Simulation summary

When the NaSbO₃/SrTiO₃ interface, coherently strained to (001)-oriented SrTiO₃ is calculated with a dielectric-dependent hybrid + spin-orbit coupling, the valence band discontinuity ΔE_v (positive if higher in NaSbO₃) is -1.084 eV, the theoretical energy gap of NaSbO₃ is 3.315 eV and the theoretical energy gap of SrTiO₃ is 3.447 eV.